Sr2CoTaO6 in Fm-3m, No. 225 by GW (G0W0@r2SCAN) => quasiparticle weight at valence top 0.70, quasiparticle weight at conduction bottom 0.71
Nb4B2SnGe in P-6m2, No. 187, (11-20) face, 6.5 Å film by HISS (remark: doubtful: it includes the strain energy of another functional's geometry) => surface energy 2.73 J/m²